Simulation summary

HfTi2Ni2Pd2As4 (Pm), holes in the valence band by HSE06+SOC → thermoelectric power at 300 K and a carrier density of 1e+18 cm⁻³ -14 μV/K, thermoelectric power at 300 K and a carrier density of 1e+19 cm⁻³ -13 μV/K, thermoelectric power at 300 K and a carrier density of 1e+20 cm⁻³ -3 μV/K, thermoelectric power at 300 K and a carrier density of 1e+21 cm⁻³ 43 μV/K
C14H26N2O12Zn (P-1), electrons by HSE06+SOC (remark: The electrons are so heavy that they may hop rather than move in bands, which the calculation assumes) → thermoelectric power at 300 K and a carrier density of 1e+18 cm⁻³ -706 μV/K, thermoelectric power at 300 K and a carrier density of 1e+19 cm⁻³ -508 μV/K, thermoelectric power at 300 K and a carrier density of 1e+20 cm⁻³ -308 μV/K, thermoelectric power at 300 K and a carrier density of 1e+21 cm⁻³ -96 μV/K
aluminium thiophosphate (P-42c), holes in the valence band by HSE06+SOC → thermoelectric power at 300 K and a carrier density of 1e+18 cm⁻³ 546 μV/K, thermoelectric power at 300 K and a carrier density of 1e+19 cm⁻³ 350 μV/K, thermoelectric power at 300 K and a carrier density of 1e+20 cm⁻³ 179 μV/K, thermoelectric power at 300 K and a carrier density of 1e+21 cm⁻³ 84 μV/K
Ca2PtO4 (Pbam), electrons in the conduction band by HSE06+SOC → thermoelectric power at 300 K and a carrier density of 1e+18 cm⁻³ -641 μV/K, thermoelectric power at 300 K and a carrier density of 1e+19 cm⁻³ -444 μV/K, thermoelectric power at 300 K and a carrier density of 1e+20 cm⁻³ -251 μV/K, thermoelectric power at 300 K and a carrier density of 1e+21 cm⁻³ -91 μV/K
palladium monoselenide (P42/m), electrons in the conduction band by HSE06+SOC → thermoelectric power at 300 K and a carrier density of 1e+18 cm⁻³ -369 μV/K, thermoelectric power at 300 K and a carrier density of 1e+19 cm⁻³ -184 μV/K, thermoelectric power at 300 K and a carrier density of 1e+20 cm⁻³ -50 μV/K
Cs2KRh(CN)6 (P21/c), electrons in the conduction band by HSE06+SOC (remark: The electrons are so heavy that they may hop rather than move in bands, which the calculation assumes) → thermoelectric power at 300 K and a carrier density of 1e+18 cm⁻³ -750 μV/K, thermoelectric power at 300 K and a carrier density of 1e+19 cm⁻³ -552 μV/K, thermoelectric power at 300 K and a carrier density of 1e+20 cm⁻³ -353 μV/K, thermoelectric power at 300 K and a carrier density of 1e+21 cm⁻³ -149 μV/K
Ti2GeO6 (P42/mnm), electrons by r2SCAN+SOC → thermoelectric power at 300 K and a carrier density of 1e+18 cm⁻³ -566 μV/K, thermoelectric power at 300 K and a carrier density of 1e+19 cm⁻³ -369 μV/K, thermoelectric power at 300 K and a carrier density of 1e+20 cm⁻³ -184 μV/K, thermoelectric power at 300 K and a carrier density of 1e+21 cm⁻³ -56 μV/K
ordered Mg0.5Hg0.5S (P-4m2), electrons in the conduction band by HSE06+SOC → thermoelectric power at 300 K and a carrier density of 1e+18 cm⁻³ -285 μV/K, thermoelectric power at 300 K and a carrier density of 1e+19 cm⁻³ -115 μV/K, thermoelectric power at 300 K and a carrier density of 1e+20 cm⁻³ -31 μV/K
Ba3TiS5 (I4/mcm), holes in the valence band by r2SCAN+SOC → thermoelectric power at 300 K and a carrier density of 1e+18 cm⁻³ 486 μV/K, thermoelectric power at 300 K and a carrier density of 1e+19 cm⁻³ 293 μV/K, thermoelectric power at 300 K and a carrier density of 1e+20 cm⁻³ 140 μV/K, thermoelectric power at 300 K and a carrier density of 1e+21 cm⁻³ 64 μV/K
Ru3Al2Si3 (P-1), holes in the valence band by HSE06+SOC → thermoelectric power at 300 K and a carrier density of 1e+18 cm⁻³ 353 μV/K, thermoelectric power at 300 K and a carrier density of 1e+19 cm⁻³ 183 μV/K, thermoelectric power at 300 K and a carrier density of 1e+20 cm⁻³ 90 μV/K, thermoelectric power at 300 K and a carrier density of 1e+21 cm⁻³ 26 μV/K
gamma-tin(IV) nitride, electrons in the conduction band by r2SCAN+SOC (remark: The undoped crystal's own electrons and holes change the coefficient by 10 μV/K or more up to 10¹⁸ per cm³ at 900 K, and the second set's often at heavier doping and lower temperature too. Those values hang on the gap, and on giving electrons and holes the same relaxation time. r2SCAN usually makes a gap too narrow. HSE06 gives these bands a gap of 1.64 eV) → thermoelectric power at 300 K and a carrier density of 1e+18 cm⁻³ -225 μV/K, thermoelectric power at 300 K and a carrier density of 1e+19 cm⁻³ -77 μV/K
Zr(PO4)F (C2/c), electrons in the conduction band by r2SCAN+SOC → thermoelectric power at 300 K and a carrier density of 1e+18 cm⁻³ -662 μV/K, thermoelectric power at 300 K and a carrier density of 1e+19 cm⁻³ -464 μV/K, thermoelectric power at 300 K and a carrier density of 1e+20 cm⁻³ -270 μV/K, thermoelectric power at 300 K and a carrier density of 1e+21 cm⁻³ -101 μV/K
CsAgBr2 (Cmcm), electrons in the conduction band by r2SCAN+SOC → thermoelectric power at 300 K and a carrier density of 1e+18 cm⁻³ -354 μV/K, thermoelectric power at 300 K and a carrier density of 1e+19 cm⁻³ -169 μV/K, thermoelectric power at 300 K and a carrier density of 1e+20 cm⁻³ -48 μV/K
Li3N (P6/mmm), electrons by HSE06+SOC → thermoelectric power at 300 K and a carrier density of 1e+18 cm⁻³ -406 μV/K, thermoelectric power at 300 K and a carrier density of 1e+19 cm⁻³ -232 μV/K, thermoelectric power at 300 K and a carrier density of 1e+20 cm⁻³ -118 μV/K, thermoelectric power at 300 K and a carrier density of 1e+21 cm⁻³ -33 μV/K
BaAg2SnSe2S2 (C2), holes in the valence band by r2SCAN+SOC (remark: The undoped crystal's own electrons and holes change the coefficient by 10 μV/K or more up to 10¹⁸ per cm³ at 900 K, and the second set's often at heavier doping and lower temperature too. Those values hang on the gap, and on giving electrons and holes the same relaxation time. r2SCAN usually makes a gap too narrow. HSE06 gives these bands a gap of 1.14 eV) → thermoelectric power at 300 K and a carrier density of 1e+18 cm⁻³ 392 μV/K, thermoelectric power at 300 K and a carrier density of 1e+19 cm⁻³ 203 μV/K, thermoelectric power at 300 K and a carrier density of 1e+20 cm⁻³ 65 μV/K
AuNb(PO4)2 (C2/m), electrons in the conduction band by r2SCAN+SOC → thermoelectric power at 300 K and a carrier density of 1e+18 cm⁻³ -576 μV/K, thermoelectric power at 300 K and a carrier density of 1e+19 cm⁻³ -378 μV/K, thermoelectric power at 300 K and a carrier density of 1e+20 cm⁻³ -185 μV/K, thermoelectric power at 300 K and a carrier density of 1e+21 cm⁻³ -84 μV/K
CdZnSn2Sb4 (I-4), holes in the valence band by r2SCAN+SOC (remark: The undoped crystal's own electrons and holes change the coefficient by 10 μV/K or more up to 10¹⁹ per cm³ at 300 K, up to 10¹⁹ at 600 K and up to 10²⁰ at 900 K, and the second set's often at heavier doping and lower temperature too. Those values, of which some even have their sign reversed, hang on the gap, and on giving electrons and holes the same relaxation time. r2SCAN usually makes a gap too narrow) → thermoelectric power at 300 K and a carrier density of 1e+18 cm⁻³ 3 μV/K, thermoelectric power at 300 K and a carrier density of 1e+19 cm⁻³ 175 μV/K, thermoelectric power at 300 K and a carrier density of 1e+20 cm⁻³ 68 μV/K
CaBi2O5 (Cmcm), holes in the valence band by r2SCAN+SOC (remark: The undoped crystal's own electrons and holes change the coefficient by 10 μV/K or more up to 10²¹ per cm³ at 300 K, up to 10²¹ at 600 K and up to 10²¹ at 900 K, and the second set's often at heavier doping and lower temperature too. Those values, of which some even have their sign reversed, hang on the overlap, and on giving electrons and holes the same relaxation time. r2SCAN can close a real gap. HSE06 gives these bands no gap) → thermoelectric power at 300 K and a carrier density of 1e+18 cm⁻³ -3 μV/K, thermoelectric power at 300 K and a carrier density of 1e+19 cm⁻³ -3 μV/K, thermoelectric power at 300 K and a carrier density of 1e+20 cm⁻³ -3 μV/K, thermoelectric power at 300 K and a carrier density of 1e+21 cm⁻³ -4 μV/K
CsHgBr3 (P3121), electrons in the conduction band by HSE06+SOC → thermoelectric power at 300 K and a carrier density of 1e+18 cm⁻³ -392 μV/K, thermoelectric power at 300 K and a carrier density of 1e+19 cm⁻³ -202 μV/K, thermoelectric power at 300 K and a carrier density of 1e+20 cm⁻³ -62 μV/K
BaNbVO6 (P3), holes in the valence band by HSE06+SOC → thermoelectric power at 300 K and a carrier density of 1e+18 cm⁻³ 602 μV/K, thermoelectric power at 300 K and a carrier density of 1e+19 cm⁻³ 406 μV/K, thermoelectric power at 300 K and a carrier density of 1e+20 cm⁻³ 228 μV/K, thermoelectric power at 300 K and a carrier density of 1e+21 cm⁻³ 129 μV/K
fergusonite lutetium orthoniobate (C2/c), electrons in the conduction band by HSE06+SOC → thermoelectric power at 300 K and a carrier density of 1e+18 cm⁻³ -681 μV/K, thermoelectric power at 300 K and a carrier density of 1e+19 cm⁻³ -483 μV/K, thermoelectric power at 300 K and a carrier density of 1e+20 cm⁻³ -291 μV/K, thermoelectric power at 300 K and a carrier density of 1e+21 cm⁻³ -135 μV/K
IrBiP (P21/c), electrons in the conduction band by HSE06+SOC → thermoelectric power at 300 K and a carrier density of 1e+18 cm⁻³ -478 μV/K, thermoelectric power at 300 K and a carrier density of 1e+19 cm⁻³ -280 μV/K, thermoelectric power at 300 K and a carrier density of 1e+20 cm⁻³ -96 μV/K, thermoelectric power at 300 K and a carrier density of 1e+21 cm⁻³ -41 μV/K
KH (Fm-3m), holes by HSE06+SOC → thermoelectric power at 300 K and a carrier density of 1e+18 cm⁻³ 770 μV/K, thermoelectric power at 300 K and a carrier density of 1e+19 cm⁻³ 571 μV/K, thermoelectric power at 300 K and a carrier density of 1e+20 cm⁻³ 375 μV/K, thermoelectric power at 300 K and a carrier density of 1e+21 cm⁻³ 192 μV/K
BaBOF3 (P21/c), holes in the valence band by r2SCAN+SOC (remark: The holes are so heavy that they may hop rather than move in bands, which the calculation assumes) → thermoelectric power at 300 K and a carrier density of 1e+18 cm⁻³ 725 μV/K, thermoelectric power at 300 K and a carrier density of 1e+19 cm⁻³ 527 μV/K, thermoelectric power at 300 K and a carrier density of 1e+20 cm⁻³ 329 μV/K, thermoelectric power at 300 K and a carrier density of 1e+21 cm⁻³ 135 μV/K
V2WO8 (Cm), electrons in the conduction band by r2SCAN+SOC → thermoelectric power at 300 K and a carrier density of 1e+18 cm⁻³ -608 μV/K, thermoelectric power at 300 K and a carrier density of 1e+19 cm⁻³ -411 μV/K, thermoelectric power at 300 K and a carrier density of 1e+20 cm⁻³ -222 μV/K, thermoelectric power at 300 K and a carrier density of 1e+21 cm⁻³ -72 μV/K
InGaF4 (C2/c), holes by r2SCAN+SOC → thermoelectric power at 300 K and a carrier density of 1e+18 cm⁻³ 558 μV/K, thermoelectric power at 300 K and a carrier density of 1e+19 cm⁻³ 361 μV/K, thermoelectric power at 300 K and a carrier density of 1e+20 cm⁻³ 176 μV/K, thermoelectric power at 300 K and a carrier density of 1e+21 cm⁻³ 36 μV/K
2H-SiC (P63mc), holes by r2SCAN+SOC → thermoelectric power at 300 K and a carrier density of 1e+18 cm⁻³ 584 μV/K, thermoelectric power at 300 K and a carrier density of 1e+19 cm⁻³ 386 μV/K, thermoelectric power at 300 K and a carrier density of 1e+20 cm⁻³ 196 μV/K, thermoelectric power at 300 K and a carrier density of 1e+21 cm⁻³ 65 μV/K
Bi2Hg3S2Cl8 (C2/m), electrons in the conduction band by HSE06+SOC → thermoelectric power at 300 K and a carrier density of 1e+18 cm⁻³ -628 μV/K, thermoelectric power at 300 K and a carrier density of 1e+19 cm⁻³ -430 μV/K, thermoelectric power at 300 K and a carrier density of 1e+20 cm⁻³ -236 μV/K, thermoelectric power at 300 K and a carrier density of 1e+21 cm⁻³ -61 μV/K
silver tetrathiophosphate (P-43n), electrons in the conduction band by HSE06+SOC → thermoelectric power at 300 K and a carrier density of 1e+18 cm⁻³ -310 μV/K, thermoelectric power at 300 K and a carrier density of 1e+19 cm⁻³ -133 μV/K, thermoelectric power at 300 K and a carrier density of 1e+20 cm⁻³ -36 μV/K
CaVF7 (P21/m), holes in the valence band by HSE06+SOC (remark: The holes are so heavy that they may hop rather than move in bands, which the calculation assumes) → thermoelectric power at 300 K and a carrier density of 1e+18 cm⁻³ 782 μV/K, thermoelectric power at 300 K and a carrier density of 1e+19 cm⁻³ 584 μV/K, thermoelectric power at 300 K and a carrier density of 1e+20 cm⁻³ 386 μV/K, thermoelectric power at 300 K and a carrier density of 1e+21 cm⁻³ 193 μV/K
dipotassium trisulfide (Cmc21), holes in the valence band by HSE06+SOC → thermoelectric power at 300 K and a carrier density of 1e+18 cm⁻³ 696 μV/K, thermoelectric power at 300 K and a carrier density of 1e+19 cm⁻³ 498 μV/K, thermoelectric power at 300 K and a carrier density of 1e+20 cm⁻³ 300 μV/K, thermoelectric power at 300 K and a carrier density of 1e+21 cm⁻³ 111 μV/K
chalcopyrite silver gallium diselenide, electrons in the conduction band by HSE06+SOC → thermoelectric power at 300 K and a carrier density of 1e+18 cm⁻³ -228 μV/K, thermoelectric power at 300 K and a carrier density of 1e+19 cm⁻³ -80 μV/K, thermoelectric power at 300 K and a carrier density of 1e+20 cm⁻³ -22 μV/K